Calculated properties

Crystal	Space group	Method	Result
In2Ca	P6_3/mmc	DFT-PBEsol	unit cell volume (6 atoms) 157.2 Å³
Ta3SiN	Cmcm	DFT-r2SCAN	cell volume 277.6 Å³; number of atoms in the cell 20; volume per atom 13.88 Å³
Cr2N	I4_1/amd	DFT-PBEsol	volume of the conventional unit cell (12 atoms) 111.1 Å³
Ga12PtTb4	Im-3m	DFT-r2SCAN	cell volume 629.7 Å³; number of atoms in the cell 34
Bi2SrS4	R-3m	r2SCAN+rVV10	volume of the conventional unit cell (hexagonal axes, Z = 3) 556.9 Å³
Ag3PO4	Ccc2	DFT-r2SCAN	volume of the unit cell (32 atoms) 436.8 Å³
GaBNSb	P3m1	DFT-r2SCAN	cell volume V (4 atoms) 60.60 Å³; volume per atom 15.15 Å³
WGdBaKO6	F-43m	DFT-r2SCAN	conventional cell volume 593.2 Å³; number of formula units Z 4